Calculated properties

ZrGa3 (001) [I4/mmm] by RPBE => E_ads of CO (RPBE) -1.28 eV
RuB2 (ruthenium diboride) [Pmmn], (001) surface, slab: large by RPBE => E_ads of CO (RPBE) -1.46 eV